First-principles data

Crystal, Symmetry, Theory, Result
Au3SbBi2, No. 156, PET-OMAD-S (machine-learned potential), volume of the unit cell 158.5 Å³; number of atoms in the cell 6; volume per atom 26.42 Å³
Sc3TlO, No. 221, MS1, volume of the unit cell 88.79 Å³; number of atoms in the cell 5
α-CdCrO4, -, r2SCAN, volume of the unit cell (24 atoms) 343.9 Å³
L12 TiAl3, No. 221, EAM (force field), volume of the unit cell 66.45 Å³; number of atoms in the cell 4